Computed values

Crystal; Symmetry; Functional; Lattice constant a [Å]; Lattice constant c [Å]; Density [g/cm³]; Mean distance to the nearest neighbour [Å]
Sr2BaAl; P4mm; r²SCAN; 4.158; 10.55; 3.090; 3.646